Calculated properties

Crystal, Space group, System, Method, Remark, Result
lithium magnesium platinum antimonide LiMgPtSb, F-43m, -, PBEsol, without LO-TO splitting, top optical phonon 323 cm-1
theta-Fe4Al13, C2/m, -, r²SCAN, -, elastic constant (C44) 68.7 GPa; elastic constant (C55) 86.8 GPa; elastic constant (C66) 82.3 GPa; elastic constant (C15) 2.4 GPa; elastic constant (C25) 9.1 GPa; elastic constant (C35) -5.5 GPa
intermetallic SmPdCd, P-62m, -, r²SCAN, -, plasma frequency 3.32 eV; rms Fermi velocity 3.65 ×10⁵ m/s; resistivity times mean free path 18.0 ×10⁻¹⁶ Ω m²; lowest plasma frequency 2.77 eV; highest plasma frequency 4.20 eV; resistivity times mean free path along best axis 11.5 ×10⁻¹⁶ Ω m²
Ga2NAs, P-4m2, -, optPBE-vdW, without LO-TO splitting, top optical phonon 483 cm-1
BaHI, P4/nmm, at 300 K, r²SCAN+rVV10, -, lattice thermal conductivity within one 100 nm grain (a) 2.0 W/(m K); lattice thermal conductivity within one 100 nm grain (b) 2.0 W/(m K); lattice thermal conductivity within one 100 nm grain (c) 1.2 W/(m K)
cubic Gd2Ge2O7, -, -, r²SCAN and HSE06, -, strongest infrared line 378 cm-1; strongest infrared line's intensity 5938 km/mol; total infrared intensity 9368 km/mol; highest polar longitudinal frequency 688 cm-1
FrTl2IF2, P2_1/m, -, r²SCAN+rVV10, -, mean Bader basin volume (Fr) 39.5 Å³; mean Bader basin volume (Tl) 31.7 Å³; mean Bader basin volume (I) 51.7 Å³; mean Bader basin volume (F) 15.7 Å³
Nd(ClO4)3, P6_3/m, -, r²SCAN, -, static permittivity 6
indium aluminum arsenide InAlAs2, P3m1, -, DD-RSH-CAM, -, calculated smallest direct gap 1.275 eV
CrOBr, Pmmn, -, r²SCAN+U+rVV10, -, magnetisation 0.67 T
silver mercury gold iodide Ag2HgAuI6, P1, -, r²SCAN+rVV10, -, energy of formation -0.2 eV/atom
Na4Ga3Si3O12Cl, P-43n, -, r²SCAN, -, highest phonon frequency 1051 cm-1; mean phonon frequency 412 cm-1; Debye temperature of the mean phonon frequency 790 K; widest phonon gap 253 cm-1; zero point energy 76.6 meV/atom; isochoric specific heat at 298 K 0.670 J/(g K)
Na2PaBr6, Pnnm, "(110) surface, slab: large", the study of adsorption in HSE06 (starting from r²SCAN+rVV10's structures), -, adsorption energy of CO by HSE06 -0.19 eV
sodium manganese phosphide NaMnP, P4/nmm, -, r²SCAN, -, rms displacement along one axis at 0 K (Na) 0.071 Å; rms displacement along one axis at 0 K (Mn) 0.045 Å; rms displacement along one axis at 0 K (P) 0.051 Å
KAsF6, R-3m, "Ba on K's site, in the growth that favours it most", r²SCAN with HSE06 band edges, -, formation energy with Fermi level at valence band top (charge +1) -4.84 eV; formation energy with Fermi level at valence band top (charge -1) 7.66 eV
junction between LaLuO3 and Ba0.5Pb0.5HfO3 on a (001) BaSnO3 substrate, -, -, a dielectric-dependent hybrid+SOC, this method failed a lab check: barrier for electrons, electron barrier from the first layer into the second -2.131 eV
Ta10Ga6N, P-31m, -, r²SCAN, -, "electrons per atom (filled shells, N 2p) 4.0; band centre from the Fermi level (filled shells, N 2p) -6.10 eV"
sodium lanthanum oxide Na3LaO3, P-31m, -, r²SCAN, -, shear modulus 33 GPa; Young's modulus 85 GPa
TlV5S8, Cm, -, r²SCAN, -, field gradient Vzz (Tl) -5.58 ×10²¹ V/m²; field gradient's asymmetry (Tl) 0.53
BaY2PdSe4, Cmcm, -, HSE06, -, calculated least direct gap 1.25 eV; calculated band gap with spin-orbit coupling 1.10 eV
bismuth vanadium telluride Bi4VTe7, P-3m1, -, r²SCAN+rVV10, -, vibrational free energy (50 K) 15 meV/atom; vibrational free energy (100 K) 6 meV/atom; vibrational free energy (200 K) -26 meV/atom; vibrational free energy (298 K) -71 meV/atom; vibrational free energy (600 K) -252 meV/atom; vibrational free energy (1000 K) -553 meV/atom
InTeS, P2_1/c, -, G₀W₀@r²SCAN, -, calculated band gap by G0W0 0.70 eV
Cd6S5Se, P3m1, -, Stillinger-Weber (force field), -, volume 25 Å³/atom
Ca2P6O17, P2_1, -, r²SCAN, -, gap slope with pressure 63.0 meV/GPa; calculated gap slope with log volume -2.36 eV; calculated least direct gap slope with log volume -2.08 eV; hydrostatic bulk modulus 37.4 GPa